First-principles data

| Crystal | Symmetry | Functional | Resistivity–mean free path product along the worst axis [×10⁻¹⁶ Ω m²] |
|---|---|---|---|
| V2Co3Si (vanadium cobalt silicide) | P63/mmc | r²SCAN | 29.6 |
| Ag3Au6Al intermetallic | P21/m | r²SCAN | 14.4 |
| MgNb3Ru4 intermetallic | I4/mmm | r²SCAN | 33.4 |
| Y2Ru12Si7 | P-6 | r²SCAN | 44.0 |